BaPdAs [P$\bar{6}$m2, no. 187] / rev-vdW-DF2 / unit cell volume (3 atoms): 80.14 Å³
LaRu$_2$Al$_2$B [P4/mmm, no. 123] / OFR2 / unit cell volume: 99.39 Å³ / number of formula units Z: 1
CdIn$_2$SnP$_4$ [I$\bar{4}$2m, no. 121] / r2SCAN / unit cell volume: 410.1 Å³ / number of formula units Z: 2
Li8SnPbO8 [Amm2] / LDA+U / unit cell volume (36 atoms): 376.4 Å³
lithium cesium molybdate (CsLiMoO$_4$) [F$\bar{4}$3m, no. 216] / r2SCANh / unit cell volume (28 atoms): 592.5 Å³
Rh$_2$Pt [Pnma, no. 62] / PET-OMat-S (machine-learned potential) / unit cell volume (Z = 4): 174.5 Å³
HfTi3N4 [Pm-3m] / PBEsol / unit cell volume: 79.79 Å³ / number of atoms in the cell: 8 / volume per atom: 9.974 Å³
K4Sr3CdBi4 [I-42m] / r2SCAN / unit cell volume (24 atoms): 1030 Å³
tungsten digermanide (WGe$_2$) [I4/mmm, no. 139] / PBE / unit cell volume: 92.56 Å³ / number of atoms in the cell: 6 / volume per atom: 15.43 Å³
Rb3AgF4 [Immm] / PET-MAD-S 1.6 (machine-learned potential) / unit cell volume (16 atoms): 330.3 Å³
CsTl2ZnCl5 [I4/mcm] / r2SCAN+rVV10 / unit cell volume (Z = 4): 1039 Å³
LiHSbNbO$_6$ [R3, no. 146] / PBE / unit cell volume (hexagonal axes, 30 atoms): 296.5 Å³ / volume per atom: 9.882 Å³
bismuth trisulfide (Bi$_2$S$_3$) [P6$_3$mc, no. 186] / r2SCAN+rVV10 / unit cell volume: 262.6 Å³ / number of atoms in the cell: 10
Nb$_4$W$_2$CoNi [R$\bar{3}$m, no. 166] / r2SCAN / unit cell volume (hexagonal axes): 380.9 Å³ / number of formula units Z: 3
Al$_3$Ru$_2$ [P$\bar{3}$m1, no. 164] / optB88-vdW / unit cell volume: 77.93 Å³ / number of formula units Z: 1
In2AlP3 [Cmc21] / r2SCAN / unit cell volume (Z = 4): 571.8 Å³
BaPdGe3 [I4mm] / MACE-MPA-0 (machine-learned potential) / unit cell volume (10 atoms): 225.0 Å³ / volume per atom: 22.50 Å³
NbNiB [P-62m] / r2SCAN / unit cell volume: 198.9 Å³ / number of formula units Z: 6 / volume per atom: 11.05 Å³
Ir4HgTl3 [P4/mmm] / vdW-DF-cx / unit cell volume: 140.1 Å³ / number of atoms in the cell: 8
In$_4$N$_2$PAs [Cm, no. 8] / PET-OMat-S (machine-learned potential) / unit cell volume: 346.6 Å³ / number of formula units Z: 2
Sc$_9$B$_3$InSn$_2$ [P$\bar{3}$m1, no. 164] / r2SCAN / unit cell volume: 304.1 Å³ / number of atoms in the cell: 15
TaW$_3$ [Pm$\bar{3}$n, no. 223] / LDA / unit cell volume (Z = 2): 129.1 Å³ / volume per atom: 16.14 Å³
bismuth(I) fluoride (BiF) [P$\bar{3}$m1, no. 164] / r2SCAN / unit cell volume (Z = 6): 265.8 Å³ / volume per atom: 22.15 Å³
ordered Sr$_{0.5}$Ca$_{1.5}$Ag$_3$Ge [R3m, no. 160] / HSE06 / unit cell volume (hexagonal axes): 837.4 Å³ / number of atoms in the cell: 36